First-principles data

According to r2SCAN+rVV10 with HSE06 band edges, a cubic ZrRh3(100)/tetragonal HfO2(001) Schottky contact (remark: this method failed a lab check: a barrier's change between two metals on one substrate) has an electron injection barrier of 1.26 eV and a hole injection barrier of 5.05 eV.